{"compound": "LiIrSi", "space_group": "P4/nmm", "method": "GGA-PBE", "cell volume V [Å³]": 98.52, "number of atoms in the cell": 6, "volume per atom [Å³]": 16.42}
{"compound": "Ba1 O1 Pd1 S2", "space_group": "Cmcm", "method": "r²SCAN", "unit cell volume (Z = 4) [Å³]": 406.4}
{"compound": "C8H9N3O3", "space_group": "P2_1", "method": "r2SCAN+rVV10", "volume of the conventional unit cell [Å³]": 413.1, "number of formula units Z": 2}
{"compound": "Co1 Ni2 Sn4", "space_group": "C2/m", "method": "MACE-MPA-0 (machine-learned potential)", "unit cell volume (14 atoms) [Å³]": 253.1}
{"compound": "Ag3 Na1 Se4 Ti1", "space_group": "P-43m", "method": "SCAN", "unit cell volume [Å³]": 238.1, "number of formula units Z": 1, "volume per atom [Å³]": 26.46}
{"compound": "AlB8", "space_group": "Pm", "method": "r²SCAN", "unit cell volume (63 atoms) [Å³]": 497.7}
{"compound": "Hg2 S1 Se2 Zn1", "space_group": "P3m1", "method": "GGA-PBEsol", "volume of the conventional unit cell (Z = 1) [Å³]": 123.3}
{"compound": "CH3BF2", "space_group": "P2_1/m", "method": "r2SCAN+D4", "volume of the unit cell [Å³]": 144.3, "number of formula units Z": 2}
{"compound": "Ir1 O4 Ru1", "space_group": "I4_1md", "method": "MACE-MPA-0 (machine-learned potential)", "unit cell volume [Å³]": 264.4, "number of atoms in the cell": 24, "volume per atom [Å³]": 11.02}
{"compound": "Mg1 Pb1 Se3 Sn1", "space_group": "I4mm", "method": "PET-OMAD-S (machine-learned potential)", "conventional cell volume (Z = 2) [Å³]": 305.3}
{"compound": "Cd1 Cu4 S8 Sn2 Zn1", "space_group": "C2", "method": "GGA-PBEsol", "cell volume [Å³]": 642.8, "number of atoms in the cell": 32}
{"compound": "L10 AuCu", "method": "GGA-PBE", "unit cell volume (2 atoms) [Å³]": 30.01}
{"compound": "Cu1 Ge2", "space_group": "C2/m", "method": "GGA-PBEsol", "unit cell volume [Å³]": 192.9, "number of atoms in the cell": 12}
{"compound": "Mn1 Ni4 P3 Y2", "space_group": "P-4m2", "method": "MACE-MPA-0 (machine-learned potential)", "cell volume (Z = 1) [Å³]": 145.0}
{"compound": "Mg2RuH6", "space_group": "Fm-3m", "method": "r²SCAN", "volume of the conventional unit cell (Z = 4) [Å³]": 288.4}
{"compound": "Cs3Bi2Br9 (cesium bismuth bromide)", "space_group": "P-3m1", "method": "r2SCAN+rVV10", "conventional cell volume (Z = 1) [Å³]": 529.2}
{"compound": "Ba1 La1 O6 Sr1 Ta1", "space_group": "Cm", "method": "GGA-PBEsol", "cell volume V (20 atoms) [Å³]": 307.5}
{"compound": "B2 Fe1 O6 Pb2", "space_group": "P2_1/c", "method": "PBE+U", "volume of the unit cell [Å³]": 302.9, "number of atoms in the cell": 22, "volume per atom [Å³]": 13.77}
{"compound": "Pd2 Sb1 Sc1", "space_group": "Fm-3m", "method": "r²SCAN", "cell volume (Z = 4) [Å³]": 283.2}
{"compound": "Mo1 O6 W1", "space_group": "R3", "method": "r2SCAN+U", "unit cell volume (hexagonal axes) [Å³]": 321.8, "number of formula units Z": 3}
{"compound": "NbC", "space_group": "P-6m2", "method": "WC", "unit cell volume [Å³]": 22.83, "number of formula units Z": 1}
{"compound": "Sr2Mg9Gd2Au7", "space_group": "P-4m2", "method": "PBE+U", "cell volume (Z = 1) [Å³]": 474.6, "volume per atom [Å³]": 23.73}
{"compound": "InS (indium monosulfide)", "space_group": "Pnnm", "method": "PET-MAD-S 1.6+D3(BJ) (machine-learned potential)", "conventional cell volume [Å³]": 190.9, "number of atoms in the cell": 8}
{"compound": "Ce1 Mg1 O8 V2", "space_group": "C2/m", "method": "HSE", "unit cell volume (Z = 2) [Å³]": 331.0}
{"compound": "Ag1 F2 K1", "space_group": "R-3m", "method": "LDA", "remark": "doubtful: it relaxed to a cell whose proportions differ from the given one's by over 8%", "conventional cell volume (hexagonal axes, Z = 3) [Å³]": 223.6}
{"compound": "Ca7 O2 Sn3", "space_group": "Cmmm", "method": "r²SCAN", "conventional cell volume (Z = 2) [Å³]": 563.8, "volume per atom [Å³]": 23.49}
{"compound": "Ga1 Pt1 Rh1 Zn1", "space_group": "Pmmm", "method": "r2SCAN+D3(BJ)-ATM", "unit cell volume (4 atoms) [Å³]": 55.16, "volume per atom [Å³]": 13.79}
{"compound": "Li2SiO3 (lithium metasilicate)", "space_group": "Cmc2_1", "method": "rev-vdW-DF2", "conventional cell volume [Å³]": 237.8, "number of atoms in the cell": 24}
{"compound": "TiNb3Ru4", "space_group": "Cmmm", "method": "LDA", "volume of the unit cell [Å³]": 238.0, "number of formula units Z": 2}
{"compound": "C4 Hf1 Nb4", "space_group": "I4/m", "method": "r²SCAN", "conventional cell volume [Å³]": 228.8, "number of formula units Z": 2}
{"compound": "chalcopyrite magnesium silicon phosphide", "space_group": "I-42d", "method": "HSE", "cell volume V [Å³]": 331.6, "number of formula units Z": 4, "volume per atom [Å³]": 20.73}
{"compound": "C1 Ge1 Sn2", "space_group": "Pmn2_1", "method": "LDA", "conventional cell volume (Z = 2) [Å³]": 165.5}